Task: estimate the r2SCAN + spin-orbit coupling result for holes in ordered CuIn$_{0.5}$Ga$_{0.5}$TeSe [No. 5] (remark: The undoped crystal's own electrons and holes change the coefficient by 10 μV/K or more up to 10¹⁹ per cm³ at 600 K and up to 10¹⁹ at 900 K, and the second set's often at heavier doping and lower temperature too. Those values, of which some even have their sign reversed, hang on the gap, and on giving electrons and holes the same relaxation time. r2SCAN usually makes a gap too narrow. HSE06 gives these bands a gap of 0.84 eV).
Answer: 300 K Seebeck coefficient when doped to 1e+18 carriers per cubic centimeter 430 uV/K, 300 K Seebeck coefficient when doped to 1e+19 carriers per cubic centimeter 252 uV/K, 300 K Seebeck coefficient when doped to 1e+20 carriers per cubic centimeter 117 uV/K and 300 K Seebeck coefficient when doped to 1e+21 carriers per cubic centimeter 50 uV/K